DFT results

PtV2Si2 (P4/mbm, no. 127), at the lattice parameters of PtNi2Si2
functional: WC
density of states N(E) averaged over approximately E_F ± 0.2 eV: 0.778 states/eV per atom

ScTe (P63/mmc), +2% biaxial strain in the (0001) plane
functional: DFT-LDA
density of states N(E) averaged over approximately E_F ± 0.2 eV: 0.540 states/eV per atom
energy relative to the unstrained structure: 5.148 meV/atom
average in-plane normal stress (+ tensile, − compressive): 1.758 GPa

Ti2S3 (R-3), -1.5% uniaxial strain along [11-20]
functional: GFN1-xTB (tight binding)
remark: doubtful: it relaxed to a cell whose proportions differ from the given one's by over 8%
density of states N(E) averaged over approximately E_F ± 0.2 eV: 3.848 states/eV per atom
energy relative to the unstrained structure: 1.130 meV/atom
uniaxial stress σ (positive in tension): -1.379 GPa

MgLa2VO6 (R-3)
functional: DFT (PBEsol)
density of states N(E) averaged over approximately E_F ± 0.2 eV: 0.457 states/eV per atom
spin polarization near the Fermi level: 100 %
highest spin magnetic moment among all atomic sites: 0.789 μB

Sr4Zn (Pm-3m, no. 221), at the lattice parameters of Sr4Ag
functional: DFT (PBEsol)
remark: doubtful
density of states N(E) averaged over approximately E_F ± 0.2 eV: 1.563 states/eV per atom

VPt8, slab cut parallel to the (110) plane, approximately 12 Å thick, with Pd on the outermost Pt sites
functional: DFT (PBEsol)
density of states N(E) averaged over approximately E_F ± 0.2 eV: 1.103 states/eV per atom

LaTiAl2O6 (P-3m1)
functional: DFT (PBEsol)
density of states N(E) averaged over approximately E_F ± 0.2 eV: 0.441 states/eV per atom
spin polarization near the Fermi level: 84.14 %
highest spin magnetic moment among all atomic sites: 0.871 μB

W4CuAgGa2 (Pm, no. 6), +3% equibiaxial strain in (001)
functional: DFT-LDA
density of states N(E) averaged over approximately E_F ± 0.2 eV: 0.432 states/eV per atom

LaRhSi2 (P21/m, no. 11)
functional: HSE06 hybrid DFT
density of states N(E) averaged over approximately E_F ± 0.2 eV: 0.479 states/eV per atom

CaPdAl6 (P4/mmm, no. 123)
functional: HSE06 hybrid DFT
density of states N(E) averaged over approximately E_F ± 0.2 eV: 0.257 states/eV per atom
isotropic shear modulus μ (Hill approximation): 38.86 GPa
E_Hill: 100.3 GPa
elastic tensor component C11: 139.5 GPa
elastic tensor component C12: 21.88 GPa
elastic tensor component C13: 72.47 GPa

rock-salt TiC, uniaxial [110] strain of +0.5%
functional: TM
density of states N(E) averaged over approximately E_F ± 0.2 eV: 0.144 states/eV per atom
energy relative to the unstrained structure: 0.310 meV/atom
uniaxial stress σ (positive in tension): 2.196 GPa

MnPt2Sb (Fm-3m, no. 225)
functional: r2SCAN meta-GGA
density of states N(E) averaged over approximately E_F ± 0.2 eV: 0.447 states/eV per atom
mean carrier speed at the Fermi energy: 6.409 10⁵ m/s
spin polarization near the Fermi level: -6.11 %
highest spin magnetic moment among all atomic sites: 4.194 μB